K2H2S in C2/c
functional: PBEsol
lowest optical phonon at the zone centre (negative if imaginary): -106.9 cm⁻¹
mean electronic relative permittivity: 3.370
long-wavelength refractive index (mean over directions): 1.836

Rb2CdF2Cl2 in I4/mmm
functional: SevenNet-0 (machine-learned potential)
lowest optical phonon at the zone centre (negative if imaginary): 46.77 cm⁻¹

ZnSiAs2 in R3m, (11-20) plane strained biaxially by -2%
functional: r2SCAN
lowest optical phonon at the zone centre (negative if imaginary): 62.99 cm⁻¹

Ba4PbTeSe4 in I4/m, using the Sr4PbTeSe4 cell parameters
functional: PBEsol
lowest optical phonon at the zone centre (negative if imaginary): 34.05 cm⁻¹
mean electronic relative permittivity: 8.143
long-wavelength refractive index (mean over directions): 2.853
birefringence (extraordinary less ordinary index): 0.459

BaSr3Cd4In4 in Pm
functional: PBEsol
lowest optical phonon at the zone centre (negative if imaginary): 47.01 cm⁻¹

In2CdF4 in I4/mmm, (001) plane strained biaxially by +3.6%
functional: LDA
lowest optical phonon at the zone centre (negative if imaginary): 53.88 cm⁻¹

1T-PdS2
functional: LDA
remark: doubtful: it relaxed to a cell whose proportions differ from the given one's by over 8%
lowest optical phonon at the zone centre (negative if imaginary): 207.6 cm⁻¹

Mg4SeTe3 in R3m, using the Mg4STe3 cell parameters
functional: r2SCAN
lowest optical phonon at the zone centre (negative if imaginary): 30.76 cm⁻¹
mean electronic relative permittivity: 4.845
long-wavelength refractive index (mean over directions): 2.201
birefringence (extraordinary less ordinary index): -0.001